HSE06 + SOC run on AgPdO2 [P2/m, no. 10] finished: undoped Seebeck coefficient (600 K) = -458 μV/K, undoped Seebeck coefficient (900 K) = -371 μV/K
HSE06 + SOC run on Ag5(PO4)Se [P4/nmm] finished: undoped Seebeck coefficient (900 K) = -178 μV/K